{"compound": "MoPaCr2O8", "space_group": "#5", "method": "r2SCAN+U", "E_VBM − E_VBM(opposite spin) [eV]": 1.20, "opposite-spin CBM relative to the overall CBM [eV]": 0.85}
{"compound": "CuCo4InSe8", "space_group": "F-43m", "system": "at 300 K", "method": "r2SCAN", "lattice heat conductivity [W/(m K)]": 7.7, "lattice thermal conductivity without isotope scattering [W/(m K)]": 7.8, "phonon thermal conductivity for a grain size of 100 nm [W/(m K)]": 3.9, "phonon thermal diffusivity [mm²/s]": 3.8, "isochoric heat capacity per unit volume [MJ/(m³ K)]": 2.02, "anharmonic phonon linewidth as a percentage of phonon frequency (weighted by heat capacity)": 0.93}
{"compound": "GaBNAs", "space_group": "#187", "system": "+1% biaxial strain in the (0001) plane, other dimensions held", "method": "evGW@r2SCAN", "theoretical E_g (direct) [eV]": 0.621}
{"compound": "Zr6BiSb", "space_group": "Pm-3", "system": "Cd substituting for Bi, 1 in 4", "method": "r2SCAN+SOC", "substitution energy E_sub [eV]": 0.59}
{"compound": "PuZn2Br8", "space_group": "#12", "method": "r2SCAN+rVV10", "electron effective mass m* [m₀]": 15.00}
{"compound": "CrLaSeO6", "space_group": "#163", "method": "HSE06", "maximum absolute local magnetic moment on Cr (atomic-sphere integration) [μ_B]": 2.41}
{"compound": "Ti3SeCl7", "space_group": "#143", "system": "at 600 K", "method": "r2SCAN+U+rVV10", "wavenumber below which vibrational modes carry 50% of the heat current [cm-1]": 43, "wavenumber below which vibrational modes carry 90% of the heat current [cm-1]": 97}
{"compound": "MnSmB4", "space_group": "#55", "method": "r2SCAN", "Sm 5d contribution to N(E_F) in states per eV per Sm atom": 0.22, "Mn 3d contribution to N(E_F) in states per eV per Mn atom": 0.78, "B 2p contribution to N(E_F) in states per eV per B atom": 0.12}
{"compound": "galena (lead sulfide)", "space_group": "#225", "system": "(311) surface", "method": "r2SCAN+rVV10", "E_surf [J/m²]": 0.48}
{"compound": "K2SnP2", "space_group": "Ibam", "method": "HSE06", "theoretical band gap E_g [eV]": 2.16}
{"compound": "Mg3Ge6Sb8", "space_group": "#212", "system": "germanium 3d core state, reference: germanium, in space group 227", "method": "r2SCAN", "binding energy with respect to the top of the valence band [eV]": 28.98, "XPS chemical shift [eV]": -0.38, "core-level binding energy shift due to initial-state effects [eV]": -0.35, "screening contribution to the core-level shift [eV]": -0.03}
{"compound": "HfBi12O20", "space_group": "#197", "system": "+3.6% biaxial strain in the (001) plane", "method": "PBEsol", "cell volume per atom [Å³/atom]": 16.9}
{"compound": "RhLaS", "space_group": "#187", "method": "r2SCAN", "main component V_zz of the EFG tensor at S [×10²¹ V/m²]": -8.05, "S-site field-gradient asymmetry parameter": 0.00, "modulus of the sulfur nuclear quadrupole coupling e²Qq/h [MHz]": 13.5, "highest zero-field quadrupole resonance frequency of the S nuclei [MHz]": 6.75}
{"compound": "InCaKCl6", "space_group": "#163", "method": "r2SCAN+rVV10", "m* of holes parallel to the (001) plane [m₀]": 25, "hole effective mass along the c axis [m₀]": 6.1}
{"compound": "MgSc3C4", "space_group": "#71", "method": "r2SCAN", "formation energy [eV per atom]": -0.01}
{"compound": "niobium", "space_group": "#66", "method": "r2SCAN", "a-axis plasma energy [eV]": 5.8, "plasma energy ħω_p in the b direction [eV]": 5.9, "c-axis plasma frequency [eV]": 4.1, "experimental value": "Nb (Im-3m): plasma energy = 7.21 eV (from infrared Drude fit, optical)"}
{"compound": "PdBiSbO6", "space_group": "#163", "system": "positive charge carriers (holes)", "method": "r2SCAN with spin–orbit coupling", "remark": "The undoped crystal's own electrons and holes change the coefficient by 10 μV/K or more up to 10¹⁸ per cm³ at 900 K, and the second set's often at heavier doping and lower temperature too. Those values hang on the gap, and on giving electrons and holes the same relaxation time. r2SCAN usually makes a gap too narrow. HSE06 gives these bands a gap of 2.10 eV", "S at carrier concentration 1e+18 cm⁻³ and T = 300 K [μV K⁻¹]": 702, "S at carrier concentration 1e+19 cm⁻³ and T = 300 K [μV K⁻¹]": 504, "S at carrier concentration 1e+20 cm⁻³ and T = 300 K [μV K⁻¹]": 306, "S at carrier concentration 1e+21 cm⁻³ and T = 300 K [μV K⁻¹]": 110}
{"compound": "Cd3AsBrCl2", "space_group": "#6", "method": "r2SCAN+rVV10", "distance to the convex hull [meV/atom]": 68, "cohesive energy E_c [eV per atom]": 2.42, "crystal density [g cm⁻³]": 4.45}
{"compound": "Al2AgNaO4(011) surface", "space_group": "#7", "method": "r2SCAN", "remark": "may be polar", "E_surf [J/m²]": 1.37}
{"compound": "YMgO4B", "space_group": "#62", "method": "r2SCAN", "vibrational Helmholtz energy A_vib at 50 K [meV/atom]": 86, "vibrational Helmholtz energy A_vib at 100 K [meV/atom]": 85, "vibrational Helmholtz energy A_vib at 200 K [meV/atom]": 78, "vibrational Helmholtz energy A_vib at 298 K [meV/atom]": 64, "vibrational Helmholtz energy A_vib at 600 K [meV/atom]": -12, "vibrational Helmholtz energy A_vib at 1000 K [meV/atom]": -164}
{"compound": "GaNiCaSr", "space_group": "#160", "method": "r2SCAN+rVV10", "longitudinal acoustic velocity [km/s]": 3.14}
{"compound": "K2Tl3InCl6", "space_group": "C2", "method": "PBEsol", "lowest optical phonon frequency at Γ (imaginary shown as negative) [cm-1]": 16.34, "average ε_∞": 3.935, "static refractive index n(0) averaged over directions": 1.984}
{"compound": "Nb2Hf3C4", "space_group": "#12", "method": "PBEsol+DMFT", "largest persistent d-electron local moment in the paramagnet [μ_B]": 0.039, "largest instantaneous d-shell magnetic moment [μ_B]": 1.667, "quasiparticle mass renormalization": 1.047}
{"compound": "Au4Cu2Y3", "space_group": "#12", "method": "r2SCAN", "yttrium 4d occupation number per atom": 2.1, "occupied Y 4d band centre relative to E_F [eV]": -2.71, "copper 3d occupation number per atom": 9.8, "occupied Cu 3d band centre relative to E_F [eV]": -2.75, "gold 5d occupation number per atom": 9.6, "occupied Au 5d band centre relative to E_F [eV]": -5.03}
{"compound": "GaCuSeS", "space_group": "#24", "system": "F_S center", "method": "HSE06", "(+/−) transition level above the valence band [eV]": 1.25, "(+/−) transition level below the conduction band [eV]": 0.49}
{"compound": "Sr2Y2O5", "space_group": "P4/mmm", "method": "r2SCAN", "theoretical band gap E_g [eV]": 2.73}
{"compound": "PaFeCoO6", "space_group": "#102", "method": "HSE06", "theoretical band gap E_g [eV]": 1.68}
{"compound": "hexagonal perovskite Ta4Ba5O15", "system": "K_Ba center, site 1a at 0 0 0", "method": "HSE06", "remark": "further charges may be stable", "(0/−) acceptor level above the valence band [eV]": 0.57, "(0/−) acceptor level below the conduction band [eV]": 3.96}
{"compound": "LaLiF4", "space_group": "#88", "method": "r2SCAN", "shear modulus μ [GPa]": 26, "E-modulus [GPa]": 69}
{"compound": "Zn2Rh4HfSi", "space_group": "#123", "method": "HSE06", "formation energy [eV per atom]": -0.99}
{"compound": "AlZnLa", "space_group": "#46", "method": "r2SCAN", "ε′(633 nm)": -0.41, "ε″(633 nm)": 25}
{"compound": "ZnCu2Ti", "space_group": "#216", "method": "r2SCAN", "mean atoms-in-molecules (AIM) basin volume for Ti [Å3]": 10.2, "mean atoms-in-molecules (AIM) basin volume for Cu [Å3]": 14.0, "mean atoms-in-molecules (AIM) basin volume for Zn [Å3]": 14.1}